When Zr₂Zn₃Sn (space group Fmmm) is calculated with r²SCAN, the volume per atom is 18.2 Å³ per atom.